Q: What does rVV10 give for C24H15BiF6O8S8 [#2]?
A: The ρ is 2.380 g/cm³, the average distance from each atom to its closest neighbor is 1.366 angstrom, the length of lattice vector a is 7.259 angstrom, the lattice parameter b is 10.47 angstrom, the unit-cell parameter c is 10.47 angstrom and the average distance from the Bi site to its 6 nearest neighbors is 2.298 angstrom.

Q: What does DFT-r2SCAN give for Sc2HfZn [#123]?
A: The net spin moment is 0.00 μB per atom.

Q: What does DFT-r2SCAN give for the (0001) surface of KBiTeO6 [P312]?
A: The surface energy is 0.32 J/m2.

Q: What does r2SCAN with HSE06 band edges give for H at an interstitial site (H_i) in Sr5Mo2N7 [#2] (in the growth environment that most promotes this defect)?
A: The formation energy with the Fermi level at midgap is 0.97 eV.

Q: What does DFT-r2SCAN give for CdInPSe [R3m] (temperature: 300, grain: 50)?
A: The maximum directional lattice thermal conductivity at room temperature from the Boltzmann transport equation with r2SCAN is 11.07 W/(m K), the isotopically pure average lattice thermal conductivity at room temperature (r2SCAN, BTE) is 10.86 W/(m K), the 4ph scattering rate Γ_4ph normalised by the total rate for heat-carrying modes at room temperature (BTE with r2SCAN force constants) is 19.5 %, the MFP below which phonons contribute 50% of κ_lat at room temperature (r²SCAN, BTE) is 173.0 nm, the r2SCAN phonon thermal conductivity in the a direction at room temperature from Boltzmann transport theory is 11.07 W/(m K) and the b-axis κl at room temperature obtained by solving the BTE with the r²SCAN functional is 11.07 W/(m K).

Task: estimate the DFT-PBEsol result for an In2ZrCl6(001) slab [#12] (slab thickness = 11.5 Å).
Answer: E_vac − E_CBM 4.21 eV

Task: estimate the DSH result for Sr2TlInBr5Cl [#1].
Answer: calculated band-gap energy 5.56 eV

Q: What does r2SCAN+rVV10 give for P2_13 PtAl(100) covered by I4_1md NbP(001)?
A: The shortest nearest-neighbour distance across the interface is 2.69 angstrom.

Task: estimate the r2SCAN+U+rVV10 shifted to the HSE06 gap result for PbMnInCl5 [#15].
Answer: n(589 nm) nearly ⊥ ab 1.95, n (λ = 589 nm, E at 8° to a) 1.98 and refractive index n along [010] at λ = 589 nm 2.02

Q: What does Boltzmann equation in r2SCAN give for Ag2CuSbSe4 [#121]?
A: The mode-averaged phonon linewidth normalized by frequency at room temperature with the r2SCAN meta-GGA is 8.9 %.

Q: What does r2SCAN+rVV10 give for P2_1/c Ba2Bi2O5(100) covered by P6_3/mmc Pm(0001) (remark: this method failed a lab check: work of separation)?
A: The ideal work of separation is 2.35 J/m2.

Q: What does DFT-r2SCAN give for La5NS4 [R-3m]?
A: The DOS(EF) is 0.45 per eV per atom.

Q: What does r2SCAN+rVV10 give for Cmcm BaPd(010) covered by Im-3m Li(110), lattice match 2?
A: The ideal work of separation is 0.617 J/m2, the shortest nearest-neighbour distance across the interface is 2.80 angstrom and the junction contact potential is 0.983 eV.

Task: estimate the DFT-r2SCAN result for La2Hf2O5S2 [#139] (at a temperature of 300 K).
Answer: third-order anharmonic force in classically sampled thermal configurations as a percent of the harmonic force 15, Γ_4ph as a percentage of Γ_total for heat-carrying phonons 5 and percentage contribution of tunneling to thermal conductivity 3

Q: What does r2SCAN+U+rVV10 shifted to the HSE06 gap give for KCuMnCl6 [#5]?
A: The calculated energy difference ΔE (absorption onset minus band gap) is 0.08 eV, the direct-transition absorption onset at α = 10 × 10⁴ cm⁻¹ is 2.18 eV, the direct-transition absorption coefficient α(589 nm) is 0.00 per μm and the theoretical maximum power conversion efficiency of a 0.5 μm thick solar cell from direct absorption is 17.0 %.

Task: estimate the DFT-r2SCAN result for Hf2Zn2Al [Cmmm].
Answer: intraband plasma frequency 3.56 eV, r.m.s. Fermi speed 4.30 ×10⁵ m/s, figure of merit ρ0λ 18.0 ×10⁻¹⁶ Ω m², minimum plasma energy ħω_p 2.90 eV, ħω_p (max) 4.44 eV and ρ × λ (best axis) 11.9 ×10⁻¹⁶ Ω m²

Q: What does DFT-r2SCAN give for Ni14PtGe [#38]?
A: The absolute local spin moment on Pt including SOC is 0.19 Bohr magnetons and the net spin magnetic moment including spin–orbit interaction is 9.82 μB per formula unit.

Task: estimate the r2SCAN shifted to the HSE06 gap result for BaGa2TeO6 [#15].
Answer: refractive index n along [010] at λ = 589 nm 1.86, n (λ = 589 nm, E at 20° to a) 1.90 and principal refractive index at 589 nm (axis inclined 37° to c) 1.98

Q: What does DFT-r2SCAN give for PdTeO4 [#14]?
A: The net spin moment is 0.00 μB per atom.

Task: estimate the r2SCAN and r2SCAN+rVV10 result for ScInTe3 [#36] (remark: signs depend on the cell's orientation).
Answer: ionic Pockels coefficient r33 1.36 pm/V, ionic Pockels coefficient r51 -1.29 pm/V, ionic Pockels coefficient r23 -1.40 pm/V, ionic Pockels coefficient r13 0.27 pm/V and ionic Pockels coefficient r42 -0.60 pm/V

Task: estimate the r2SCAN+rVV10 result for Rb2ZrS3 [#63].
Answer: minimum Zr–S interatomic distance 2.35 angstrom and minimum Rb–S interatomic distance 3.32 angstrom

Q: What does DFT-r2SCAN give for Mg14MnSn [#38]?
A: The compression modulus is 42 GPa.

Task: estimate the DFT-r2SCAN result for ZrRhPt [P63/mmc] (on the lattice of TiRhPt).
Answer: ρab (phonon-limited, 300 K) 28.06 uOhm cm, ρc (phonon-limited, 300 K) 21.57 uOhm cm, λe-ph 0.380 and mean free path of electrons at room temperature 7.089 nm

Q: What does r2SCAN+U give for Cu3MgV4O14 [#1]?
A: The r2SCAN+U BTE phonon MFP at 50% thermal conductivity accumulation at room temperature is 3.2 nm and the r2SCAN+U BTE 4ph share of heat-carrying phonon scattering at room temperature is 34.2 %.

Task: estimate the DFT-PBEsol result for a Nb3TiC2Ge2(11-20) slab [#156] (slab thickness = 7.9 Å).
Answer: E_vac − EF 3.91 eV

Task: estimate the r2SCAN+rVV10 with HSE06 band edges result for Te on the Sb site (Te_Sb) in BiSbTe3 [#160].
Answer: (+1/0) charge transition level above the VBM 0.45 eV, (+1/0) charge transition level below the CBM 0.19 eV, (0/−1) charge transition level above the VBM 0.45 eV and (0/−1) charge transition level below the CBM 0.19 eV

Q: What does r2SCAN+rVV10 and r2SCAN give for germanium(IV) selenide [#43]?
A: The centre wavenumber of the strongest Raman band is 198 1/cm, the Raman peak area percent (strongest line) is 47, the scattering efficiency per unit path length and solid angle of the strongest Raman peak is 5700 ×10⁻⁹ per cm per sr, the Raman scattering efficiency dS/dΩ summed over all modes is 12000 ×10⁻⁹ per cm per sr and the average electronic permittivity εel is 6.11.

Q: What does DFT-r2SCAN give for In/Ga2AsSb(110)?
A: The γ_int is 0.308 J/m2.

Q: What does DFT-r2SCAN give for PrMgNi4 [F-43m]?
A: The total magnetic moment μ_tot excluding 4f electrons is 0.68 μB per formula unit, the magnetisation excluding the 4f contribution is 0.090 T and the spin polarization P at EF (%, excl. 4f moments) is -51.

Task: estimate the r2SCAN+rVV10 with HSE06 band edges result for the I-42m Cu2WS4(001)/I-42m Cu2ZnGeS4(001) interface.
Answer: hole barrier from Cu2WS4 into Cu2ZnGeS4 -1.59 eV and electron barrier from Cu2ZnGeS4 into Cu2WS4 -0.95 eV

Task: estimate the r2SCAN+U result for BaGdCo2O5 [#123].
Answer: unscreened Drude plasma frequency ħω_p 2.57 eV, minimum principal-axis bare plasma energy ħω_p,min 0.11 eV, lowest bulk plasmon energy 1.37 eV, extent of the optically clear region above the plasmon energy 0.02 eV, total solar absorptance of an opaque surface 76 % and visible transmittance T_vis at a film thickness of 10 nm 86 %

Task: estimate the r2SCAN+U result for SrLaCoRuO6 [Pc].
Answer: La quadrupolar coupling magnitude 48.1 MHz, highest La NQR frequency 10.1 MHz, principal EFG component Vzz at the Co site 9.06 ×10²¹ V/m², ηQ(Co) 0.33, Co quadrupolar coupling magnitude 92.0 MHz and highest Co NQR frequency 19.5 MHz